* Hf-Ag-Ga compound HfAgGa (P-6m2, #187): rev-vdW-DF2 unit cell volume 54.25 Å³, number of formula units Z 1
* CoAlO2(OH)2 (P21/m): r2SCAN+rVV10 unit cell volume (Z = 2) 114.2 Å³, volume per atom 7.140 Å³